DFT results

[r²SCAN] Rh5Ir6Cu in No. 71: shortest Rh–Rh distance = 2.67 Å, Rh–Ir nearest-neighbor distance = 2.68 Å, Ir–Cu nearest-neighbor distance = 2.69 Å
[r²SCAN] NaBiSi2O6 in No. 15: Si–O nearest-neighbor distance = 1.60 Å, Bi–O nearest-neighbor distance = 2.15 Å, Na–O nearest-neighbor distance = 2.28 Å
[r²SCAN] Ba8SnGe2 in No. 12: Ba–Ge nearest-neighbor distance = 3.27 Å, Ba–Sn nearest-neighbor distance = 3.54 Å
[r²SCAN] ScHf3Co4 in No. 47: Hf–Co nearest-neighbor distance = 2.69 Å, Sc–Co nearest-neighbor distance = 2.74 Å